Q: What does PBE give for Mg₂SnPCl₃ (P4/mmm)?
A: The volume of the unit cell is 166.8 Å³ and the number of atoms in the cell is 7.

Q: What does PBE+D4 give for In2TeSe (R3m)?
A: The volume of the unit cell (hexagonal axes) is 385.5 Å³ and the number of formula units Z is 3.

Q: What does PET-OMat-S (machine-learned potential) give for CoSO4 (Cmcm)?
A: The volume of the unit cell is 276.9 Å³ and the number of atoms in the cell is 24.

Q: What does HSE06 give for Ti₅MoAl₂C₄ (P3̄m1)?
A: The volume of the unit cell is 149.1 Å³ and the number of formula units Z is 1.

Q: What does HSE06 give for AgCd₂GaS₂Se₂ (Cm)?
A: The volume of the unit cell is 406.1 Å³, the number of atoms in the cell is 16 and the volume per atom is 25.38 Å³.

Q: What does BLYP give for L12 ZrRh₃ (Pm3̄m)?
A: The volume of the unit cell (Z = 1) is 64.96 Å³.

Q: What does r2SCAN give for CdHgZnTe₃ (P3m1)?
A: The volume of the unit cell is 198.3 Å³ and the number of atoms in the cell is 6.

Q: What does HSE06 give for InAl₄P₅ (R3m)?
A: The volume of the unit cell (hexagonal axes) is 644.6 Å³, the number of formula units Z is 3 and the volume per atom is 21.49 Å³.

Task: estimate the r2SCAN+rVV10 result for K2Te (Fm-3m).
Answer: volume of the unit cell 535.4 Å³ and number of formula units Z 4

Task: estimate the EAM (force field) result for NiCuAl₃ (P3m1).
Answer: volume of the unit cell 79.30 Å³ and number of formula units Z 1

Q: What does HSE06 give for KLiZn₃O₄ (Cm)?
A: The volume of the unit cell (18 atoms) is 224.9 Å³ and the volume per atom is 12.49 Å³.

Q: What does PET-OMAD-S (machine-learned potential) give for sodium hydrogen selenide (R3m)?
A: The volume of the unit cell (hexagonal axes) is 169.0 Å³ and the number of atoms in the cell is 9.